At the r²SCAN+rVV10 and r²SCAN level, BaAu2SnSe3S [P1] (remark: signs depend on the cell's orientation) shows a d31 coefficient of 0.4 pC/N, a d32 coefficient of -2.5 pC/N, a d33 coefficient of 2.4 pC/N, a d34 coefficient of -3.0 pC/N, a d35 coefficient of -4.2 pC/N and a d36 coefficient of -0.3 pC/N.